We ran r²SCAN with HSE06 band edges on Y replacing Ba ($\mathrm{Y_{Ba}}$) in barium orthophosphate (Ba$_3$(PO$_4$)$_2$) (space group R$\bar{3}$m) (site at 0 0 0, multiplicity 3, Wyckoff letter a) and found that its emission width at 300 K (hole capture at charge -3) is 0.91 eV.